Computed values

Ta4BSe5 in C2/m was studied in r2SCAN, where its density of electronic states at ε_F equals 0.21 per eV per atom.

MgAs2O6 in P-31m was studied in r²SCAN+D3(BJ)-ATM, where its volume equals 9.9 Å^3/atom.

Ba3Bi2ScO9 in P-3m1 was studied in r2SCAN, where its number of electrons in occupied 3d states per Sc atom equals 1.2, its mean energy of the filled scandium 3d states measured from the Fermi level equals -3.77 eV, its number of electrons in occupied 2p states per O atom equals 5.1 and its mean energy of the filled oxygen 2p states measured from the Fermi level equals -3.20 eV.

Within r2SCAN, Li6Ir2Ge in R-3m is found to have a density of electronic states at ε_F of 0.37 per eV per atom.

RuP3O9 in C2/c was studied in r2SCAN, where its slope of ω(P) for the highest-energy phonon equals 2.5 cm-1/GPa, its mode Grüneisen parameter γ of the highest optical phonon equals 0.14, its minimum of −∂ln ω_i/∂ln V over modes with ω_i ≥ 50 cm-1 equals -0.6 and its bulk modulus equals 70 GPa.

Within r²SCAN + SOC, free carriers (electrons) in CaIrIn4 in Pmma (remark: The undoped crystal's own electrons and holes change the coefficient by 10 μV/K or more up to 10²¹ per cm³ at 300 K, up to 10²¹ at 600 K and up to 10²¹ at 900 K, and the second set's often at heavier doping and lower temperature too. Those values, of which some even have their sign reversed, hang on the overlap, and on giving electrons and holes the same relaxation time. HSE06 gives these bands no gap) is found to have a S (600 K, doping 1e+18 cm⁻³) of 2 uV/K, a S (600 K, doping 1e+19 cm⁻³) of 2 uV/K, a S (600 K, doping 1e+20 cm⁻³) of 2 uV/K and a S (600 K, doping 1e+21 cm⁻³) of 5 uV/K.

NaAgAl2Se4 in I-4 was studied in r2SCAN, where its hydrogenic donor ionization energy E_D equals 51.3 meV, its effective Bohr radius of a hydrogenic donor equals 18.4 Å and its total (electronic + ionic) dielectric constant ε_0 for screening of a point charge equals 7.6.

the (10-10) Mn3Ir surface in P6_3/mmc (2 Mn termination above MnIr) was studied in r2SCAN, where its direction-averaged surface stress (tensile positive) equals 1.0 N/m.

Within r2SCAN, Ca3ZrZn4 in P4/mmm is found to have a calculated VBM–CBM gap of 0.00 eV.

Co2AlSn2 in P-3m1 was studied in HSE06, where its volume equals 15.5 Å^3/atom.

Within r²SCAN+rVV10, Se2O5 (diselenium pentoxide) in P2_1/c is found to have an energy separation between the two highest valence bands of 0.00 eV.

Within r²SCAN + SOC, holes in CaV2O2F8 in C2/m is found to have a maximum power factor per unit relaxation time (PF/τ) at 300 K of 17 ×10¹⁰ W/(m K² s), a maximum power factor per unit relaxation time (PF/τ) at 600 K of 22 ×10¹⁰ W/(m K² s) and a maximum power factor per unit relaxation time (PF/τ) at 900 K of 21 ×10¹⁰ W/(m K² s).